First-principles data

With r2SCAN+rVV10, we obtain for Tl2SrMgCl6 [R-3] an average QTAIM charge of Tl of 0.77 e, an average QTAIM charge of Sr of 1.62 e, an average QTAIM charge of Mg of 1.75 e and an average QTAIM charge of Cl of -0.82 e.